Simulation summary

compound; space group; theory; result
Sc5HfZn4; P4/mmm, tetragonal; r2SCAN; unit cell volume (10 atoms) 194.5 Å³
D022 Pd3Ta; I4/mmm; PBEsol; unit-cell volume (8 atoms) 119.4 Å³
orthorhombic ruthenium diboride; -; rMS-RPBEl; conventional cell volume (Z = 2) 53.89 Å³
Ca3HfSn2N6; C2/m, monoclinic; SevenNet-0 (machine-learned potential); "cell volume 319.7 Å³; number of formula units Z 2"